Calculated properties

ensemble Monte Carlo (on r2SCAN's valleys corrected by HSE06) gives ZnSiAsP (I212121) a drift velocity of electrons at 100 kV/cm of 1.09 10⁷ cm/s.